* IrRhFe [P3m1]: r2SCAN meta-GGA interband contribution to ε2 at 0.5 eV 153, interband contribution to ε2 at 0.75 eV 94, interband contribution to ε2 at 1 eV 68, interband contribution to ε2 at 1.25 eV 50, interband contribution to ε2 at 1.5 eV 44, interband contribution to ε2 at 2 eV 30
* SrCoPdAl5 [Imm2]: r2SCAN meta-GGA interband contribution to ε2 at 3 eV 13, interband contribution to ε2 at 5 eV 6.5
* Ca2Cu3AgP4 [P-4m2]: r2SCAN meta-GGA interband contribution to ε2 at 0.5 eV 53, interband contribution to ε2 at 0.75 eV 19, interband contribution to ε2 at 1 eV 13, interband contribution to ε2 at 1.25 eV 12, interband contribution to ε2 at 1.5 eV 6.4, interband contribution to ε2 at 2 eV 4.5
* Ca3PdSn3Ge2 [P-62m]: r2SCAN meta-GGA interband contribution to ε2 at 0.5 eV 49, interband contribution to ε2 at 0.75 eV 24, interband contribution to ε2 at 1 eV 21, interband contribution to ε2 at 1.25 eV 27, interband contribution to ε2 at 1.5 eV 28, interband contribution to ε2 at 2 eV 21